First-principles data

When Cu2GaSe4Sr in I-42m, No. 121 is calculated with r2SCAN meta-GGA, the reflectance (450 nm) is 28 %, the reflectance (550 nm) is 21 %, the reflectance (633 nm) is 23 % and the reflectance (650 nm) is 23 %.
When BaLaRh in R-3m, No. 166 is calculated with r2SCAN+rVV10, the reflectance (450 nm) is 47 %, the reflectance (550 nm) is 44 %, the reflectance (633 nm) is 44 % and the reflectance (650 nm) is 45 %.
When AlPtTa in I4mm, No. 107 is calculated with r2SCAN meta-GGA, the reflectance (450 nm) is 49 %, the reflectance (550 nm) is 52 %, the reflectance (633 nm) is 58 % and the reflectance (650 nm) is 58 %.
When Cu5Ag in Pmmm is calculated with r2SCAN meta-GGA, the reflectance (450 nm) is 57 %, the reflectance (550 nm) is 67 %, the reflectance (633 nm) is 73 % and the reflectance (650 nm) is 76 %.
We ran r2SCAN meta-GGA on CeIr5 in P6/mmm, No. 191 and found that its reflectance (450 nm) is 63 %, its reflectance (550 nm) is 66 %, its reflectance (633 nm) is 71 % and its reflectance (650 nm) is 72 %.
We ran r2SCAN meta-GGA on GeIr2Y6 in Immm, No. 71 and found that its reflectance (450 nm) is 47 %, its reflectance (550 nm) is 51 %, its reflectance (633 nm) is 52 % and its reflectance (650 nm) is 53 %.
When Mo6AlSi in Pm-3 is calculated with r2SCAN meta-GGA, the reflectance (450 nm) is 56 %, the reflectance (550 nm) is 59 %, the reflectance (633 nm) is 59 % and the reflectance (650 nm) is 60 %.
When La3Mg in C2/m, No. 12 is calculated with r2SCAN meta-GGA, the reflectance (450 nm) is 71 %, the reflectance (550 nm) is 73 %, the reflectance (633 nm) is 71 % and the reflectance (650 nm) is 71 %.
When Ba3Mn2O9Sc in P-3m1, No. 164 is calculated with r2SCAN+U, the reflectance (450 nm) is 18 %, the reflectance (550 nm) is 22 %, the reflectance (633 nm) is 24 % and the reflectance (650 nm) is 24 %.
We ran r2SCAN+rVV10 on Ba2RuZnN in P4/mmm and found that its reflectance (450 nm) is 48 %, its reflectance (550 nm) is 58 %, its reflectance (633 nm) is 59 % and its reflectance (650 nm) is 60 %.
When HfPd3 in R-3m is calculated with r2SCAN meta-GGA, the reflectance (450 nm) is 59 %, the reflectance (550 nm) is 56 %, the reflectance (633 nm) is 53 % and the reflectance (650 nm) is 52 %.
We ran r2SCAN meta-GGA on BaGa3In in I4mm, No. 107 and found that its reflectance (450 nm) is 61 %, its reflectance (550 nm) is 58 %, its reflectance (633 nm) is 58 % and its reflectance (650 nm) is 59 %.
When CaMg4Sc in C2/m, No. 12 is calculated with r2SCAN meta-GGA, the reflectance (450 nm) is 61 %, the reflectance (550 nm) is 66 %, the reflectance (633 nm) is 64 % and the reflectance (650 nm) is 63 %.
When CInNb2 in R-3m, No. 166 is calculated with r2SCAN meta-GGA, the reflectance (450 nm) is 52 %, the reflectance (550 nm) is 48 %, the reflectance (633 nm) is 48 % and the reflectance (650 nm) is 48 %.
When BaRhSn in P213 is calculated with r2SCAN meta-GGA, the reflectance (450 nm) is 43 %, the reflectance (550 nm) is 50 %, the reflectance (633 nm) is 52 % and the reflectance (650 nm) is 52 %.
We ran r2SCAN meta-GGA on Al2Ca3Si4 in C2/m, No. 12 and found that its reflectance (450 nm) is 49 %, its reflectance (550 nm) is 49 %, its reflectance (633 nm) is 50 % and its reflectance (650 nm) is 49 %.
When Mo4NbSc in F-43m, No. 216 is calculated with r2SCAN meta-GGA, the reflectance (450 nm) is 64 %, the reflectance (550 nm) is 67 %, the reflectance (633 nm) is 65 % and the reflectance (650 nm) is 65 %.
We ran r2SCAN meta-GGA on As4Ni5 in C2/m, No. 12 and found that its reflectance (450 nm) is 49 %, its reflectance (550 nm) is 56 %, its reflectance (633 nm) is 61 % and its reflectance (650 nm) is 61 %.
When AsAu in P42/mmc, No. 131 is calculated with r2SCAN meta-GGA, the reflectance (450 nm) is 41 %, the reflectance (550 nm) is 48 %, the reflectance (633 nm) is 49 % and the reflectance (650 nm) is 49 %.
When GaPt4TiZn2 in P4/mmm, No. 123 is calculated with r2SCAN meta-GGA, the reflectance (450 nm) is 54 %, the reflectance (550 nm) is 50 %, the reflectance (633 nm) is 50 % and the reflectance (650 nm) is 50 %.
When SrPt5Au7 in Imm2 is calculated with r2SCAN meta-GGA, the reflectance (450 nm) is 51 %, the reflectance (550 nm) is 55 %, the reflectance (633 nm) is 59 % and the reflectance (650 nm) is 60 %.
When Ni3InSnSe2 in R-3m is calculated with r2SCAN meta-GGA, the reflectance (450 nm) is 46 %, the reflectance (550 nm) is 46 %, the reflectance (633 nm) is 49 % and the reflectance (650 nm) is 50 %.
When Ca2HfN4Ta in P2/m, No. 10 is calculated with r2SCAN meta-GGA, the reflectance (450 nm) is 25 %, the reflectance (550 nm) is 14 %, the reflectance (633 nm) is 8 % and the reflectance (650 nm) is 7 %.
We ran r2SCAN meta-GGA on Ta2BeP in P21/m and found that its reflectance (450 nm) is 51 %, its reflectance (550 nm) is 53 %, its reflectance (633 nm) is 52 % and its reflectance (650 nm) is 52 %.
We ran r2SCAN+rVV10 on BaCdSb2Yb in Cmc21, No. 36 and found that its reflectance (450 nm) is 43 %, its reflectance (550 nm) is 42 %, its reflectance (633 nm) is 37 % and its reflectance (650 nm) is 36 %.
We ran r2SCAN meta-GGA on CaGa4Ir in Pmma, No. 51 and found that its reflectance (450 nm) is 60 %, its reflectance (550 nm) is 56 %, its reflectance (633 nm) is 55 % and its reflectance (650 nm) is 54 %.
When NbO6SnTi in P-31c, No. 163 is calculated with r2SCAN+U, the reflectance (450 nm) is 11 %, the reflectance (550 nm) is 9 %, the reflectance (633 nm) is 9 % and the reflectance (650 nm) is 9 %.
When La6CoRuIn2 in Fm-3m is calculated with r2SCAN meta-GGA, the reflectance (450 nm) is 47 %, the reflectance (550 nm) is 52 %, the reflectance (633 nm) is 53 % and the reflectance (650 nm) is 55 %.
When La3Rh2PtIn3 in P-62m is calculated with r2SCAN meta-GGA, the reflectance (450 nm) is 50 %, the reflectance (550 nm) is 52 %, the reflectance (633 nm) is 51 % and the reflectance (650 nm) is 50 %.
When BiCuYb in P63/mmc, No. 194 is calculated with r2SCAN meta-GGA, the reflectance (450 nm) is 55 %, the reflectance (550 nm) is 56 %, the reflectance (633 nm) is 53 % and the reflectance (650 nm) is 52 %.
When LaPt3Si2 in C2/m, No. 12 is calculated with r2SCAN meta-GGA, the reflectance (450 nm) is 40 %, the reflectance (550 nm) is 52 %, the reflectance (633 nm) is 56 % and the reflectance (650 nm) is 57 %.
We ran r2SCAN meta-GGA on Ga8PtSc2 in P4/mmm, No. 123 and found that its reflectance (450 nm) is 62 %, its reflectance (550 nm) is 63 %, its reflectance (633 nm) is 62 % and its reflectance (650 nm) is 62 %.